crystal  symmetry  method  result
Ge7S2SeTe4  R3m  HSE06  computed electronic band gap 0.4 eV
ordered KBr0.5Cl0.5  P-6m2  MS0  average volume per atom 42 A^3/atom